At the DFT-r2SCAN level, hexagonal CaPd₂Ga [P6₃/mmc] shows a G of 31.9 GPa, a Young's modulus of 82.5 GPa, a lateral contraction ratio ν of 0.29, a density of 6.94 g cm⁻³, a K of 59.8 GPa and a universal elastic anisotropy index of 0.45. At the r2SCAN+rVV10 level, monoclinic BaPdZrTe₃ [P2₁/m] shows a G of 23.1 GPa, a Young's modulus of 59.8 GPa, a lateral contraction ratio ν of 0.30, a density of 6.79 g cm⁻³, a K of 48.5 GPa and a universal elastic anisotropy index of 0.87. At the DFT-r2SCAN level, tetragonal HfVN [P4/nmm] shows a G of 158 GPa, a Young's modulus of 390 GPa, a lateral contraction ratio ν of 0.24, a density of 10.9 g cm⁻³, a K of 247 GPa and a universal elastic anisotropy index of 0.08. At the DFT-r2SCAN level, Zn2SnSiAs4 [I-42m] shows a G of 41.5 GPa, a Young's modulus of 104 GPa, a lateral contraction ratio ν of 0.25, a density of 5.16 g cm⁻³, a K of 69.7 GPa and a universal elastic anisotropy index of 0.53. According to r2SCAN+rVV10, NaTiS4 [P21/c] has a G of 17 GPa and a Young's modulus of 43 GPa. According to DFT-r2SCAN, SmMn2Si2 [I4/mmm] has a G of 69 GPa and a Young's modulus of 166 GPa. At the DFT-r2SCAN level, Pt7ZnGe2 [I4/mmm] shows a G of 58 GPa and a Young's modulus of 159 GPa. According to DFT-r2SCAN, Bi3BS6 [Cmc21] has a G of 14.6 GPa, a Young's modulus of 40.2 GPa, a lateral contraction ratio ν of 0.38, a density of 5.91 g cm⁻³, a K of 51.2 GPa and a universal elastic anisotropy index of 0.86. At the r2SCAN+rVV10 level, monoclinic As₂Te₂S [P2₁/c] shows a G of 15 GPa and a Young's modulus of 36 GPa. According to DFT-r2SCAN, orthorhombic K₂MgS₂ [Ibam] has a G of 12 GPa and a Young's modulus of 31 GPa. At the DFT-r2SCAN level, tetragonal Sc₅MgZr₄ [P4/mmm] shows a G of 32.9 GPa, a Young's modulus of 84.3 GPa, a lateral contraction ratio ν of 0.28, a density of 4.28 g cm⁻³, a K of 64.0 GPa and a universal elastic anisotropy index of 0.89. According to DFT-r2SCAN, tetragonal CaPd₂SiAs [I4mm] has a G of 36.5 GPa, a Young's modulus of 98.5 GPa, a lateral contraction ratio ν of 0.35, a density of 6.58 g cm⁻³, a K of 107 GPa and a universal elastic anisotropy index of 0.82.